DFT results

According to DFT-r2SCAN, AgReBr6 in R-3 has a magnetic Curie temperature of 282 K, a mean-field critical temperature of 350 K, a θCW of 350 K and a magnon bandwidth of 119 meV.
According to DFT-r2SCAN, cubic antiperovskite Ni3CuN has a magnetic Curie temperature of 127 K, a mean-field critical temperature of 141 K, a θCW of 141 K and a magnon bandwidth of 279 meV.
At the DFT-r2SCAN level, Zr8FeGa2 in C2/m shows a magnetic Curie temperature of 21 K, a mean-field critical temperature of 32 K, a θCW of 32 K and a magnon bandwidth of 55 meV.
At the DFT-r2SCAN level, BaScSi in P4/nmm shows a magnetic Curie temperature of 204 K, a mean-field critical temperature of 353 K, a θCW of 353 K and a magnon bandwidth of 416 meV.